{"formula": "L10 CoPt", "case": "ε_[001] = +1%, uniaxial", "xc": "SevenNet-l3i5 (machine-learned potential)", "softest optical mode frequency at q = 0 (negative if unstable) [cm-1]": 129.2}
{"formula": "Pt(100) on HgF2(111), coincidence cell 3", "xc": "r2SCAN+rVV10", "shortest film–substrate distance [Å]": 2.25, "interfacial dipole shift [eV]": -0.633}
{"formula": "Bi4MgS7", "sg": "Cm", "xc": "r2SCAN+rVV10 shifted to the HSE06 gap", "n∞": 3.28, "high-frequency relative permittivity": 10.7, "refractive index at 589 nm": 4.00, "optical birefringence (λ → ∞)": 0.337, "birefringence (λ = 589 nm)": 0.760, "photon energy at which the direct absorption coefficient reaches 1 μm⁻¹ [eV]": 1.86}
{"formula": "MgCd3O4", "sg": "P-43m", "case": "-0.75% uniaxial strain along [110]", "xc": "HSE12", "softest optical mode frequency at q = 0 (negative if unstable) [cm-1]": 87.84}
{"formula": "In2Ga2GeSiAs4", "sg": "Imm2", "case": "donors: 10, acceptors: 10, bias: 0.3", "xc": "Kwant, on bands from HSE06 with spin-orbit coupling", "J_tunnel at 0.3 V reverse bias [log₁₀ of A/cm²]": 6.7, "zero-bias tunneling resistance [log₁₀ of Ω cm²]": -7, "peak tunnelling current density under forward bias [log₁₀ of A/cm²]": 5.9}
{"formula": "D03 TaW3", "xc": "r2SCAN+DMFT at 600 K with a fixed double counting", "percentage of magnetic-ion-derived states at the poorer edge of the DMFT gap Eg, reported as 0 if Eg is zero or set by a wide band [%]": 0.00}
{"formula": "RbLiHfSe3", "sg": "Cmcm", "xc": "r2SCAN+rVV10", "Vzz at the Rb nucleus [×10²¹ V/m²]": 3.54, "(Vxx − Vyy)/Vzz at the Rb site": 0.18, "size of the Rb NMR quadrupolar coupling CQ [MHz]": 11.4, "highest zero-field quadrupole resonance frequency of the Rb nuclei [MHz]": 5.74, "Vzz at the Li nucleus [×10²¹ V/m²]": -0.021, "(Vxx − Vyy)/Vzz at the Li site": 0.47}
{"formula": "Zr2AsSe", "sg": "P4/mmm", "xc": "DFT (r2SCAN)", "modulus of rigidity [GPa]": 55, "Young's modulus [GPa]": 143}
{"formula": "amorphous Sn0.6In0.4O1.8", "xc": "r2SCAN+rVV10", "remark": "a learned potential made the glass", "harmonic vibrational heat capacity per unit mass at 500 K [J g⁻¹ K⁻¹]": 0.430, "harmonic vibrational heat capacity per unit mass at 600 K [J g⁻¹ K⁻¹]": 0.443}
{"formula": "KSrAsO4·8H2O", "sg": "I4_1md", "xc": "DFT (r2SCAN)", "rate of change of the band gap with pressure [meV/GPa]": 125, "computed volume deformation potential of the band gap aV [eV]": -5.06, "computed aV (lowest direct gap) [eV]": -5.06, "inverse volume compressibility [GPa]": 40.4}
{"formula": "Y on Cd2SeTe(110)", "xc": "DFT (r2SCAN)", "interface energy per unit area [J/m^2]": -2.26}
{"formula": "Sr-Mg-Bi compound Sr2MgBi2", "sg": "Cmc2_1", "xc": "r2SCAN+rVV10 and r2SCAN", "centre of the most intense infrared absorption band [cm-1]": 121, "IR intensity of the most intense mode [km/mol]": 189, "summed IR intensity ΣI_IR [km/mol]": 935, "highest polar LO phonon frequency [cm-1]": 248}
{"formula": "U-Rh-Ga compound U4RhGa12", "sg": "Im-3m", "xc": "DFT (r2SCAN)", "atomic volume [Å^3/atom]": 19}
{"formula": "Mg2TeSe", "sg": "P3m1", "xc": "r2SCAN+rVV10", "mn* parallel to the (001) plane [m_e]": 0.24, "me*[001] [m_e]": 0.22}
{"formula": "γ-PdCl2", "case": "temperature: 600 K", "xc": "r2SCAN+rVV10", "cubic-to-harmonic force ratio in percent at classical thermal displacements": 25, "percentage of the inverse lifetime of heat-carrying phonons due to four-phonon collisions": 25, "percentage contribution of tunneling to thermal conductivity": 4}
{"formula": "Mg2HfZr3N6 (magnesium hafnium zirconium nitride)", "sg": "C2/m", "xc": "DFT (r2SCAN)", "plasma energy (minimum over polarisation directions) [eV]": 4.75, "ratio of the two largest principal plasma energies (smaller/larger)": 0.99, "solar absorptance of a flat surface [%]": 50, "luminous transmittance in daylight (200 nm film) [%]": 10, "−ε′/ε″ (555 nm)": 0.00, "reflectivity at 555 nm [%]": 8}
{"formula": "La-In-Sn compound La2In3Sn3", "sg": "Pmmm", "case": "(112) surface plane", "xc": "DFT (r2SCAN)", "remark": "on (112), C next to In, O to In and La", "CO2 dissociation barrier relative to the adsorbed molecule at the r2SCAN level [eV]": 0.72, "r2SCAN E_act for surface dissociation of CO2 (gas-phase initial state) [eV]": 0.40, "r2SCAN saddle-point energy for CO2 dissociation [eV]": 0.40}
{"formula": "Sr-Ca-Mg-Ag compound SrCaMg2Ag4", "sg": "R-3m", "xc": "DFT (r2SCAN)", "spectral width of the hyperbolic regime [eV]": 0.00, "mean imaginary dielectric constant ε₂ due to interband transitions at wavelengths of 800 to 2500 nm": 22}
{"formula": "Cs2KPuO5 (cesium potassium plutonium oxide)", "sg": "Immm", "xc": "hybrid DFT (HSE06)", "computed smallest direct band-gap energy Eg,dir [eV]": 3.14}
{"formula": "SrPd2Sn2", "sg": "C2/m", "xc": "DFT (r2SCAN)", "imaginary dielectric function ε2 (interband only) at 3 eV": 7.3, "imaginary dielectric function ε2 (interband only) at 5 eV": 5.9}
{"formula": "3R-LaCuO2", "case": "+0.8% biaxial strain parallel to (10-10)", "xc": "hybrid DFT (HSE06)", "remark": "doubtful", "harmonic mean of the directional hole effective masses [m_e]": 2.767}
{"formula": "SiSbSe3", "sg": "R-3", "xc": "PBEsol+D3(BJ)", "atomic volume [Å^3/atom]": 24}
{"formula": "Cu3V4O12 (copper vanadium oxide)", "sg": "Im-3", "xc": "r2SCAN+U", "distance between the nearest vanadium and oxygen atoms [Å]": 1.89, "distance between the nearest copper and oxygen atoms [Å]": 1.95}
{"formula": "Na2ReF7", "sg": "C2/c", "xc": "hybrid DFT (HSE06)", "computed band gap [eV]": 3.7}